Simulation summary

YTaC2 (Pnma) was studied in DFT (r2SCAN), where its mean Bader basin volume (Y) equals 13.3 Å³, its mean Bader basin volume (Ta) equals 12.2 Å³ and its mean Bader basin volume (C) equals 15.0 Å³.
Ti3Ga7 (C2/m) was studied in DFT (r2SCAN), where its mean Bader basin volume (Ti) equals 11.3 Å³ and its mean Bader basin volume (Ga) equals 17.2 Å³.
Within r²SCAN+rVV10, C16H16N2O2Pd (P2_1/c) is found to have a mean Bader basin volume (N) of 12.2 Å³, a mean Bader basin volume (H) of 6.3 Å³, a mean Bader basin volume (Pd) of 18.7 Å³, a mean Bader basin volume (C) of 9.8 Å³ and a mean Bader basin volume (O) of 14.6 Å³.
In2CeKBr6 (R3) was studied in r²SCAN+U, where its mean Bader basin volume (K) equals 22.1 Å³, its mean Bader basin volume (Ce) equals 21.4 Å³, its mean Bader basin volume (In) equals 34.2 Å³ and its mean Bader basin volume (Br) equals 43.7 Å³.
Au3Pd3Zr (P6_3/m) was studied in DFT (r2SCAN), where its mean Bader basin volume (Zr) equals 12.4 Å³, its mean Bader basin volume (Pd) equals 16.3 Å³ and its mean Bader basin volume (Au) equals 18.8 Å³.
Within DFT (r2SCAN), HfGdN2 (R-3m) is found to have a mean Bader basin volume (Gd) of 14.9 Å³, a mean Bader basin volume (Hf) of 11.2 Å³ and a mean Bader basin volume (N) of 13.3 Å³.
Ga3PdScY2Ge2 (Amm2) was studied in DFT (r2SCAN), where its mean Bader basin volume (Y) equals 15.7 Å³, its mean Bader basin volume (Sc) equals 12.1 Å³, its mean Bader basin volume (Pd) equals 21.7 Å³, its mean Bader basin volume (Ga) equals 18.3 Å³ and its mean Bader basin volume (Ge) equals 25.7 Å³.
Within DFT (r2SCAN), Sn2IrY6 (P-62m) is found to have a mean Bader basin volume (Y) of 19.3 Å³, a mean Bader basin volume (Ir) of 44.0 Å³ and a mean Bader basin volume (Sn) of 44.6 Å³.
NiAcSbH (P3m1) was studied in DFT (r2SCAN), where its mean Bader basin volume (Ac) equals 24.7 Å³, its mean Bader basin volume (Ni) equals 16.2 Å³, its mean Bader basin volume (Sb) equals 31.5 Å³ and its mean Bader basin volume (H) equals 6.9 Å³.
Within DFT (r2SCAN), Cu2BaSiS4 (I222) is found to have a mean Bader basin volume (Ba) of 26.9 Å³, a mean Bader basin volume (Cu) of 16.3 Å³, a mean Bader basin volume (Si) of 5.8 Å³ and a mean Bader basin volume (S) of 28.3 Å³.
Within r²SCAN+U, PuMgBa2O6 (Fm-3m) is found to have a mean Bader basin volume (Ba) of 22.4 Å³, a mean Bader basin volume (Mg) of 4.7 Å³, a mean Bader basin volume (Pu) of 13.2 Å³ and a mean Bader basin volume (O) of 13.8 Å³.
Within DFT (r2SCAN), Hf2CN (R-3m) is found to have a mean Bader basin volume (Hf) of 11.0 Å³, a mean Bader basin volume (C) of 13.6 Å³ and a mean Bader basin volume (N) of 12.6 Å³.